Mg2Mn(PO4)2 (space group P2_1/c, monoclinic); r2SCAN+U; lattice vibrational entropy at 50 K: 10 J/(mol K); lattice vibrational entropy at 100 K: 46 J/(mol K); lattice vibrational entropy at 200 K: 130 J/(mol K); lattice vibrational entropy at 298 K: 205 J/(mol K); lattice vibrational entropy at 600 K: 380 J/(mol K); lattice vibrational entropy at 1000 K: 532 J/(mol K)
BaCu2Se2 (space group Pnma, orthorhombic); r2SCAN; lattice vibrational entropy at 50 K: 32.5 J/(mol K); lattice vibrational entropy at 100 K: 88.0 J/(mol K); lattice vibrational entropy at 200 K: 163.5 J/(mol K); lattice vibrational entropy at 298 K: 211.5 J/(mol K); lattice vibrational entropy at 600 K: 297.0 J/(mol K); lattice vibrational entropy at 1000 K: 360.5 J/(mol K)
InNbO4 (space group P2/c, monoclinic); r2SCAN; lattice vibrational entropy at 50 K: 6.0 J/(mol K); lattice vibrational entropy at 100 K: 25.8 J/(mol K); lattice vibrational entropy at 200 K: 72.0 J/(mol K); lattice vibrational entropy at 298 K: 112.8 J/(mol K); lattice vibrational entropy at 600 K: 202.2 J/(mol K); lattice vibrational entropy at 1000 K: 274.8 J/(mol K)
Te2Se (space group R3m, rhombohedral); r2SCAN+rVV10; lattice vibrational entropy at 50 K: 27.0 J/(mol K); lattice vibrational entropy at 100 K: 63.9 J/(mol K); lattice vibrational entropy at 200 K: 111.0 J/(mol K); lattice vibrational entropy at 298 K: 139.8 J/(mol K); lattice vibrational entropy at 600 K: 191.7 J/(mol K); lattice vibrational entropy at 1000 K: 229.8 J/(mol K)
BiScTe3 (space group R3m, rhombohedral); r2SCAN+rVV10; lattice vibrational entropy at 50 K: 42.0 J/(mol K); lattice vibrational entropy at 100 K: 100.5 J/(mol K); lattice vibrational entropy at 200 K: 177.0 J/(mol K); lattice vibrational entropy at 298 K: 224.5 J/(mol K); lattice vibrational entropy at 600 K: 310.5 J/(mol K); lattice vibrational entropy at 1000 K: 374.0 J/(mol K)
Sr2GeAsN (space group P2_1/m, monoclinic); r2SCAN; lattice vibrational entropy at 50 K: 21.5 J/(mol K); lattice vibrational entropy at 100 K: 63.5 J/(mol K); lattice vibrational entropy at 200 K: 128.0 J/(mol K); lattice vibrational entropy at 298 K: 171.5 J/(mol K); lattice vibrational entropy at 600 K: 254.5 J/(mol K); lattice vibrational entropy at 1000 K: 317.0 J/(mol K)
Y4SnTe4 (space group C2/m, monoclinic); r2SCAN+rVV10; lattice vibrational entropy at 50 K: 54.9 J/(mol K); lattice vibrational entropy at 100 K: 153.0 J/(mol K); lattice vibrational entropy at 200 K: 288.9 J/(mol K); lattice vibrational entropy at 298 K: 374.4 J/(mol K); lattice vibrational entropy at 600 K: 529.2 J/(mol K); lattice vibrational entropy at 1000 K: 643.5 J/(mol K)
CaFeOSe (space group Pnma, orthorhombic); r2SCAN; lattice vibrational entropy at 50 K: 11.2 J/(mol K); lattice vibrational entropy at 100 K: 37.6 J/(mol K); lattice vibrational entropy at 200 K: 83.2 J/(mol K); lattice vibrational entropy at 298 K: 116.8 J/(mol K); lattice vibrational entropy at 600 K: 181.6 J/(mol K); lattice vibrational entropy at 1000 K: 231.6 J/(mol K)
Al2GeO4F2 (space group Pnma, orthorhombic); r2SCAN; lattice vibrational entropy at 50 K: 2.7 J/(mol K); lattice vibrational entropy at 100 K: 18.0 J/(mol K); lattice vibrational entropy at 200 K: 69.3 J/(mol K); lattice vibrational entropy at 298 K: 122.4 J/(mol K); lattice vibrational entropy at 600 K: 247.5 J/(mol K); lattice vibrational entropy at 1000 K: 354.6 J/(mol K)
Ca2TiSn2O8 (space group C2/m, monoclinic); r2SCAN; lattice vibrational entropy at 50 K: 13 J/(mol K); lattice vibrational entropy at 100 K: 55 J/(mol K); lattice vibrational entropy at 200 K: 153 J/(mol K); lattice vibrational entropy at 298 K: 243 J/(mol K); lattice vibrational entropy at 600 K: 439 J/(mol K); lattice vibrational entropy at 1000 K: 598 J/(mol K)
CaMnP4O12 (space group C2/c); r2SCAN+U; lattice vibrational entropy at 50 K: 25 J/(mol K); lattice vibrational entropy at 100 K: 81 J/(mol K); lattice vibrational entropy at 200 K: 200 J/(mol K); lattice vibrational entropy at 298 K: 302 J/(mol K); lattice vibrational entropy at 600 K: 538 J/(mol K); lattice vibrational entropy at 1000 K: 743 J/(mol K)
ilmenite CdTiO3; r2SCAN; lattice vibrational entropy at 50 K: 7.0 J/(mol K); lattice vibrational entropy at 100 K: 25.5 J/(mol K); lattice vibrational entropy at 200 K: 66.5 J/(mol K); lattice vibrational entropy at 298 K: 101.5 J/(mol K); lattice vibrational entropy at 600 K: 177.0 J/(mol K); lattice vibrational entropy at 1000 K: 238.0 J/(mol K); vs experiment: standard entropy 104.6 J/(mol K) (hexagonal, 298 K)
SrRuTeO6 (space group P312); r2SCAN; lattice vibrational entropy at 50 K: 15.3 J/(mol K); lattice vibrational entropy at 100 K: 49.5 J/(mol K); lattice vibrational entropy at 200 K: 120.6 J/(mol K); lattice vibrational entropy at 298 K: 180.9 J/(mol K); lattice vibrational entropy at 600 K: 315.0 J/(mol K); lattice vibrational entropy at 1000 K: 424.8 J/(mol K)
Li3BO3 (space group P21/c); r2SCAN; lattice vibrational entropy at 50 K: 2.1 J/(mol K); lattice vibrational entropy at 100 K: 13.3 J/(mol K); lattice vibrational entropy at 200 K: 49.7 J/(mol K); lattice vibrational entropy at 298 K: 87.5 J/(mol K); lattice vibrational entropy at 600 K: 179.9 J/(mol K); lattice vibrational entropy at 1000 K: 261.1 J/(mol K)
In7RhGeO8 (space group F-43m, cubic); r2SCAN; lattice vibrational entropy at 50 K: 42 J/(mol K); lattice vibrational entropy at 100 K: 133 J/(mol K); lattice vibrational entropy at 200 K: 301 J/(mol K); lattice vibrational entropy at 298 K: 432 J/(mol K); lattice vibrational entropy at 600 K: 700 J/(mol K); lattice vibrational entropy at 1000 K: 910 J/(mol K)
AgBi2O4 (space group P4/ncc, tetragonal); r2SCAN; lattice vibrational entropy at 50 K: 28.7 J/(mol K); lattice vibrational entropy at 100 K: 70.7 J/(mol K); lattice vibrational entropy at 200 K: 142.1 J/(mol K); lattice vibrational entropy at 298 K: 197.4 J/(mol K); lattice vibrational entropy at 600 K: 308.7 J/(mol K); lattice vibrational entropy at 1000 K: 395.5 J/(mol K)